Computed values

## AcOs2Si2 in I4/mmm
r2SCAN results
states at the Fermi level: 0.33 per eV per atom

## CrMoNbTa in F-43m, cubic
r2SCAN results
wavelength (dip in reflectance): 600 nm
reflectance (dip in reflectance): 54 %

## Al4C3(0001) (R-3m)/BeS(111)B (F-43m) interface
r2SCAN+rVV10 results
work of separation: 1.53 J/m²
shortest distance across: 1.66 Å
interface dipole: 0.00 eV

## monolayer WSe2 on VTe2
r2SCAN+rVV10 with HSE06 band edges results
remark: this method failed a lab check: a barrier's change between two contacts, against spectra
electron barrier: 1.31 eV
hole barrier: 0.436 eV